Within PET-OMAD-S (machine-learned potential), rhombohedral MgCu2Te2 (R-3m) is found to have a volume of the unit cell (hexagonal axes) of 323.0 Å³, a number of atoms in the cell of 15 and a volume per atom of 21.53 Å³. Within MS1, Hg2Zn2Se3Te (P-4m2) is found to have a volume of the unit cell (8 atoms) of 217.0 Å³. trigonal Bi2SbTe3 (P-3m1) was studied in r2SCAN+D3(BJ), where its volume of the unit cell (12 atoms) equals 408.2 Å³. Within PET-MAD-S 1.6 (machine-learned potential), cubic RbHgH3 (Pm-3m) is found to have a volume of the unit cell of 70.63 Å³ and a number of atoms in the cell of 5. Within r2SCAN+rVV10, RbAl7O2N6 (Pnma) is found to have a volume of the unit cell of 729.6 Å³ and a number of atoms in the cell of 64. CuAgGe4P6 (Cm) was studied in HSE06, where its volume of the unit cell (24 atoms) equals 481.8 Å³. tetragonal LiCuS (P4_2/mmc) was studied in PBEsol, where its volume of the unit cell equals 83.64 Å³, its number of formula units Z equals 2 and its volume per atom equals 13.94 Å³. monoclinic Sc2Ir2Al (C2/c) was studied in r2SCAN, where its volume of the unit cell (20 atoms) equals 359.6 Å³. Within PBE, trigonal ordered Ga0.625Al0.375N (P3m1) is found to have a volume of the unit cell of 181.4 Å³ and a number of atoms in the cell of 16. Mo2Fe3Al (P4/mmm) was studied in PBEsol, where its volume of the unit cell (6 atoms) equals 74.98 Å³ and its volume per atom equals 12.50 Å³. tetragonal Sr2Zn3Ga4Si (P-4m2) was studied in PBEsol, where its volume of the unit cell equals 196.2 Å³ and its number of atoms in the cell equals 10. rhombohedral Cd2SiGeO6 (R-3) was studied in MACE-MPA-0 (machine-learned potential), where its volume of the unit cell (hexagonal axes) equals 303.8 Å³, its number of formula units Z equals 3 and its volume per atom equals 10.13 Å³. KTl2TaO4 (Cm) was studied in PBEsol, where its volume of the unit cell equals 335.5 Å³ and its number of formula units Z equals 2. ThCuSbO (P4/nmm) was studied in MACE-MPA-0 (machine-learned potential), where its volume of the unit cell (8 atoms) equals 153.3 Å³. Within r2SCAN+U+rVV10, GdCrCl6 (C2) is found to have a volume of the unit cell of 418.7 Å³ and a number of formula units Z of 2. cubic Hf2FeCu (Fm-3m) was studied in r2SCAN+rVV10, where its volume of the unit cell equals 256.9 Å³ and its number of atoms in the cell equals 16. tetragonal Ga2Se2Te (I4_1md) was studied in SevenNet-0 (machine-learned potential), where its volume of the unit cell equals 610.1 Å³ and its number of formula units Z equals 4. tetragonal Nb2TaIr (P4_2/mmc) was studied in PBEsol, where its volume of the unit cell equals 133.6 Å³, its number of atoms in the cell equals 8 and its volume per atom equals 16.70 Å³. monoclinic La4Ga4O4Se3S5 (Pm) was studied in r2SCAN, where its volume of the unit cell equals 386.0 Å³ and its number of formula units Z equals 1. Within LAK, cubic MgHfAu2 (Fm-3m) is found to have a volume of the unit cell (Z = 4) of 302.8 Å³ and a volume per atom of 18.92 Å³. Within EAM (force field), hexagonal AlCu (P-6m2) (remark: doubtful: it relaxed to a cell whose proportions differ from the given one's by over 8%) is found to have a volume of the unit cell (2 atoms) of 28.66 Å³. Within PBEsol, orthorhombic Mn2Fe2Pd5PtNi6 (Fmmm) is found to have a volume of the unit cell of 801.6 Å³ and a number of formula units Z of 4. Within r2SCAN, monoclinic Mg2Zn3Se3Te2 (Cm) is found to have a volume of the unit cell of 530.3 Å³ and a number of formula units Z of 2. monoclinic In3Al2Ga2P2As5 (Cm) was studied in LDA, where its volume of the unit cell equals 663.2 Å³ and its number of atoms in the cell equals 28.